First-principles data

r²SCAN gives FeCo₄ [No. 87] a unit cell volume (10 atoms) of 111.3 Å³.
HSE06 gives Ti4CuTe8 [F-43m] a conventional cell volume of 1401 Å³, a number of formula units Z of 4 and a volume per atom of 26.94 Å³.
PBE gives Mn21B6Pb2 [Fm-3m] a unit-cell volume (116 atoms) of 1245 Å³.
PBE gives EuSO4 [Cmcm] a unit cell volume (24 atoms) of 391.0 Å³.
MS2 predicts that Ni2NbAl [Fm-3m] has a unit cell volume of 209.3 Å³ and a number of atoms in the cell of 16.
r²SCAN predicts that ZnTiN₂ [No. 141] has a unit-cell volume (Z = 4) of 157.3 Å³ and a volume per atom of 9.830 Å³.
PBE predicts that β-Cu₂P₂O₇ has a cell volume of 257.8 Å³ and a number of formula units Z of 2.
r²SCAN gives AcUO4 [P4/mmm] a cell volume V of 87.12 Å³ and a number of formula units Z of 1.
HSE06 predicts that Li6Ba10W5O28 [I-4] has a cell volume (Z = 2) of 1418 Å³.
MACE-MPA-0 (machine-learned potential) gives Ga₅AlP₆ [No. 8] a conventional cell volume of 503.4 Å³ and a number of formula units Z of 2.
r²SCAN predicts that YRe₂Ga₂C [No. 123] has a unit-cell volume of 94.02 Å³, a number of formula units Z of 1 and a volume per atom of 15.67 Å³.
r²SCAN gives L12 TaCo₃ [No. 221] a cell volume V (Z = 1) of 47.40 Å³.
MACE-MPA-0 (machine-learned potential) predicts that ScNi₂B₂ [No. 15] has a volume of the unit cell (20 atoms) of 219.2 Å³.
r²SCAN gives In₄AlAsSb₄ [No. 160] a unit cell volume (hexagonal axes) of 979.8 Å³ and a number of formula units Z of 3.
MACE-MPA-0 (machine-learned potential) predicts that Pd₂NiTe₂ [No. 72] has a volume of the conventional unit cell of 373.6 Å³ and a number of atoms in the cell of 20.
PBE predicts that Tm₃Co₂Ni₂C₇ [No. 63] has a volume of the unit cell (Z = 4) of 556.6 Å³.
PET-OMat-S (machine-learned potential) predicts that Ru₂Co₃Ni₅Ag₆ [No. 1] has a unit cell volume (16 atoms) of 221.1 Å³.
r2SCAN+rVV10 predicts that Bi₂InS₄F [No. 12] has a unit cell volume of 341.9 Å³, a number of atoms in the cell of 16 and a volume per atom of 21.37 Å³.
PBE+D3(BJ) predicts that β-ZrNCl has a unit cell volume (hexagonal axes) of 309.2 Å³, a number of atoms in the cell of 18 and a volume per atom of 17.18 Å³.
PBEsol predicts that Zr₄Ni₇Ge₆ [No. 229] has a unit cell volume (34 atoms) of 483.1 Å³.
r2SCAN+SOC gives ZrGa₂ [No. 191] a cell volume of 53.02 Å³ and a number of atoms in the cell of 3.
vdW-DF-cx gives Cd2SeTe [P4/nmm] a unit cell volume of 202.5 Å³ and a number of atoms in the cell of 8.
PBE predicts that NiCuCd₄ [No. 180] has a unit cell volume (Z = 3) of 332.1 Å³.
WC predicts that LiAgNb₂O₆ [No. 146] has a conventional cell volume (hexagonal axes, Z = 3) of 365.7 Å³.
PBE gives PbZrO₃ [No. 221] a cell volume of 73.36 Å³ and a number of formula units Z of 1.
N12 gives Ta₁₁Mo [No. 65] a unit cell volume (24 atoms) of 419.4 Å³.
PBE predicts that ZrTi2O6 [C222] has a unit cell volume (Z = 2) of 393.6 Å³ and a volume per atom of 21.87 Å³.
r²SCAN gives Ta2TiNi3Al18 [C2] a volume of the conventional unit cell (Z = 2) of 713.7 Å³ and a volume per atom of 14.87 Å³.
optB88-vdW predicts that Ti₅Nb [No. 47] has a unit cell volume of 103.8 Å³, a number of formula units Z of 1 and a volume per atom of 17.30 Å³.
PBE predicts that GeSi₃O₈ [No. 10] has a unit cell volume of 101.4 Å³ and a number of formula units Z of 1.
PET-OMat-S (machine-learned potential) predicts that CdGePBi [No. 24] has a volume of the conventional unit cell (Z = 4) of 465.0 Å³.
PET-OMat-S (machine-learned potential) gives Ag [Fm-3m] a cell volume (4 atoms) of 71.46 Å³.